Within LC-ωPBE+SOC, In2AlGa5Te4S4 (space group Cm) (remark: doubtful: it includes the strain energy of another functional's geometry) is found to have an energy relative to the composition-weighted average of InGa3Te2S2 and InAl3Te2S2 in their P3m1 forms of -12.61 meV atom⁻¹.